- cubic SrF2 (space group Fm-3m): MS2 calculated smallest direct gap 7.359 eV